CsCo6Ge8 in P6/mmm by r2SCAN meta-GGA -> net magnetic moment per f.u. 0.00 Bohr magnetons
orthorhombic MoMnIrGe in Imm2 by r2SCAN meta-GGA (remark: doubtful; another spin order may be lower) -> net magnetic moment per f.u. 2.07 Bohr magnetons
triclinic Ba3V6O17(O2) in P1 by r2SCAN meta-GGA -> net magnetic moment per f.u. 0.00 Bohr magnetons
tetragonal HfPt5In2 in I4/mmm by r2SCAN meta-GGA -> net magnetic moment per f.u. 0.00 Bohr magnetons
Ba3SrC6 in P21 by r²SCAN+rVV10 -> net magnetic moment per f.u. 0.00 Bohr magnetons
orthorhombic LiSr2Pt2 in Immm by r2SCAN meta-GGA -> net magnetic moment per f.u. 0.00 Bohr magnetons
trigonal Sc5FePo6 in P-31m by PBEsol+SOC (remark: not the ground state) -> net magnetic moment per f.u. 3.06 Bohr magnetons
cubic perovskite CsCaF3 by r²SCAN+rVV10 -> net magnetic moment per f.u. 0.00 Bohr magnetons
cubic TaRuNi4 in F-43m by DFT-LDA (remark: another spin order may be lower) -> net magnetic moment per f.u. 0.99 Bohr magnetons
orthorhombic ReRuOs in Cmcm by r2SCAN meta-GGA -> net magnetic moment per f.u. 0.00 Bohr magnetons
hexagonal CaLa3Si8 in P6/mmm by DFT (PBEsol) -> net magnetic moment per f.u. 0.00 Bohr magnetons
rhombohedral V3Fe4Ga in R-3m by r2SCAN meta-GGA -> net magnetic moment per f.u. 4.89 Bohr magnetons